Computed values

Formula  Space group  Functional  Bandwidth of hyperbolic dispersion [eV]  Average interband ε₂ between 800 and 2500 nm
ZrTaB4  P6/mmm, No. 191  DFT (r2SCAN)  0.00  26
Ti2PdAl  Cmmm, No. 65  DFT (r2SCAN)  0.00  42
Hf2NbAu  P4/mmm  DFT (r2SCAN)  0.00  36
Fe2TiSn  P4/mmm, No. 123  DFT (r2SCAN)  0.00  34
SrCu6Zn6  Immm, No. 71  DFT (r2SCAN)  0.00  59
BaZn3Al4  P4/mmm  DFT (r2SCAN)  0.00  29
La3Pd9PtB2  P-3m1, No. 164  DFT (r2SCAN)  0.00  35
Cu6InGe  P-6m2, No. 187  DFT (r2SCAN)  0.00  29
Y4CoRh3  P4/mmm, No. 123  DFT (r2SCAN)  0.00  34
HfPdIn5  P4/mmm, No. 123  DFT (r2SCAN)  0.00  39
Mg4AuSn  R-3m, No. 166  DFT (r2SCAN)  0.00  34
Sc3C2  R-3m, No. 166  r2SCAN+rVV10  0.19  6.9
Ir2B  P63/mmc, No. 194  DFT (r2SCAN)  0.00  26
Sc3PdS  Cmcm, No. 63  DFT (r2SCAN)  0.00  33
Sc3Au2Zn  P-3m1, No. 164  DFT (r2SCAN)  0.00  23
Ta8N  P42/mnm, No. 136  DFT (r2SCAN)  0.00  34